Computed values

crystal & space group & method & average Bader volume of Y [Å³] & average Bader volume of Cu [Å³] & average Bader volume of Ga [Å³] & average Bader volume of Sn [Å³] \\
\hline
Y2Cu4Ga3Sn & P-4m2 & r²SCAN & 16.3 & 16.7 & 18.1 & 22.6 \\